formula & symmetry & system & functional & remark & VBM depth below vacuum [eV] \\
\hline
NH4CoPO4·H2O & Pmn21 & (010) surface, ending in 2 H over N, 2 H and O, from the bulk band edges & r2SCAN+U+rVV10 & - & 3.40 \\
triclinic In$_{2}$O(PO$_{4}$) & P$\bar{1}$ & (001) slab, O termination above In, from the bulk band edges & HSE06 & - & 6.85 \\
hexagonal Li$_{2}$B$_{10}$H$_{10}$(10$\bar{1}$1) surface & P6$_{4}$22 & H (out of BH$_{4}$) termination above a half-occupied layer of H, B, LiH, BH$_{3}$ (out of BH$_{4}$) and B, from the bulk band edges & HSE06 & - & 7.32 \\
monoclinic Bi$_{3}$GaO$_{6}$(001) surface & P2$_{1}$/c & 8.1 Å thick & HISS+SOC & - & 6.24 \\
monoclinic LiSr$_{3}$IrO$_{6}$(001) surface & C2/c & Sr termination above O, from the bulk band edges & HSE06 & - & 2.97 \\
tetragonal Ag$_{2}$InGaSe$_{4}$(101) surface & I$\bar{4}$ & Se termination above Ga, Se and In, from the bulk band edges & r2SCAN+rVV10 & - & 5.72 \\
CdAt$_{2}$ & - & neutral $\mathrm{At_{Cd}}$ in a sheet, 36 atoms per supercell & HSE06 & - & 5.90 \\
triclinic GaV$_{2}$O$_{5}$(01$\bar{1}$) surface & P$\bar{1}$ & Ga termination above a half-occupied layer of O, O and V, from the bulk band edges & r2SCAN & - & 4.92 \\
rhombohedral Mg$_{3}$N$_{6}$Te$_{2}$(11$\bar{2}$6) surface & R$\bar{3}$ & - & r2SCAN+rVV10 & - & 4.10 \\
orthorhombic MgSe$_{2}$O$_{5}$(010) surface & Pbcn & Mg termination above 3 O, 2 Se, 2 O, 2 O, 2 Se, 3 O, Mg and Mg, from the bulk band edges & HSE06 & - & 7.44 \\
orthorhombic CaPtO$_{3}$(100) surface & Cmcm & CaPtO$_{3}$ termination above CaPtO$_{3}$, from the bulk band edges & HSE06 & - & 5.10 \\
monoclinic AgInSeS(010) surface & Cc & Ag termination above InSeS, from the bulk band edges & r2SCAN+rVV10 & - & 5.77 \\
cubic Cu$_{6}$SnWS$_{8}$(110) surface & F$\bar{4}$3m & a half-occupied layer of Cu$_{4}$S$_{4}$ termination above Cu$_{2}$SnWS$_{4}$, from the bulk band edges & r2SCAN & - & 5.06 \\
ScAsO3 & Pnma & (001) surface & r2SCAN & - & 5.95 \\
monoclinic ScOF(010) surface & - & 5.1 Å thick & LDA & - & 4.19 \\
orthorhombic SnTe(100) surface & Pnma & - & r2SCAN+rVV10 & - & 4.32 \\
monoclinic Zn$_{3}$TeS$_{2}$(101) surface & Cc & Zn termination above ZnTeS$_{2}$, from the bulk band edges & HSE06 & - & 6.11 \\
rhombohedral Be$_{2}$SiO$_{4}$(21$\bar{3}$1) surface & R$\bar{3}$ & - & r2SCAN & - & 7.73 \\
orthorhombic SrGe$_{2}$O$_{5}$(100) surface & Pbam & - & r2SCAN & - & 6.26 \\
monoclinic ZrPtSSe$_{3}$ & Cm & two-dimensional crystal, 2 layers thick & MS-PBEl & doubtful & 5.15 \\
M-type YTaO$_{4}$(010) surface & - & - & r2SCAN & - & 7.88 \\
monoclinic SrCa(O$_{2}$)$_{2}$(20$\bar{1}$) surface & C2/m & O termination above Sr, from the bulk band edges & HSE06 & - & 4.91 \\
BaMg2Se3 & Immm & (001) surface, ending in Mg over Se, from the bulk band edges & r2SCAN+rVV10 & - & 5.08 \\
orthorhombic Ga$_{2}$VO$_{4}$(011) surface & Imma & - & r2SCAN+U+rVV10 & - & 4.78 \\